DFT results

compound & symmetry & theory & remark & formation energy [eV/atom] \\
\hline
triclinic C$_6$H$_9$Cl$_3$N$_2$O$_5$Sn & P$\bar{1}$ & r2SCAN+rVV10 & - & -0.73 \\
tetragonal C1 Co2 Li1 Rh1 & P4/mmm & mBEEF & doubtful: it includes the strain energy of another functional's geometry & 0.04 \\
tetragonal Bi1 O1 Se1 & I4/mmm & PBEsol & - & -0.81 \\
cubic Ni1 O7 W2 & Pa$\bar{3}$ & r2SCAN+U+rVV10 & - & -1.88 \\